Calculated properties

| Compound | Space group | System | Method | Remark | Result |
|---|---|---|---|---|---|
| wadeite-type Rb$_{2}$SnSi$_{3}$O$_{9}$ | - | - | DFT (r2SCAN) | - | elastic constant (C11) 141 GPa; elastic constant (C12) 30.9 GPa; elastic constant (C13) 52.9 GPa; elastic constant (C33) 180 GPa; elastic constant (C44) 44.3 GPa |
| La$_{2}$Pt$_{4}$Al$_{3}$Sn | P-4m2 | - | DFT (r2SCAN) | - | states at the Fermi level 0.52 per eV per atom |
| TlBiO2 | C2/c | - | r²SCAN+rVV10 | - | volume 20.4 Å³ per atom |
| C$_{14}$H$_{10}$F$_{2}$N$_{2}$O$_{2}$ | P2$_{1}$/c | - | r²SCAN+rVV10 | - | electron density of states mass 1.7 m_e; effective density of conduction states at 300 K 5.7e+19 per cm³; distance to the next conduction band 0.00 eV; hole mass 7.3 m_e; hole density of states mass 7.3 m_e; effective density of valence states at 300 K 4.9e+20 per cm³ |
| Rb$_{5}$CuO$_{2}$Te | P4/mmm | - | SevenNet-l3i5 (machine-learned potential) | - | bulk modulus 19 GPa |
| wolframite-type FeNbO$_{4}$ | - | - | hybrid DFT (HSE06) | - | sizes of the largest moments within atomic spheres (Fe) 4.03 μB; sizes of the largest moments within atomic spheres (O) 0.14 μB |
| ScGaO$_{3}$ | P6$_{3}$cm | at 600 K | DFT (r2SCAN) | - | lattice thermal conductivity (a) 6.3 W/(m K); lattice thermal conductivity (b) 6.3 W/(m K); lattice thermal conductivity (c) 6.5 W/(m K) |
| BiMg$_{2}$ScO$_{6}$ | R3 | - | DFT (r2SCAN) | signs depend on the cell's orientation | piezoelectric stress coefficient (e11) 0.00 C/m²; piezoelectric stress coefficient (e14) -0.01 C/m²; piezoelectric stress coefficient (e15) -0.16 C/m²; piezoelectric stress coefficient (e22) -0.16 C/m²; piezoelectric stress coefficient (e31) 0.43 C/m²; piezoelectric stress coefficient (e33) 0.48 C/m² |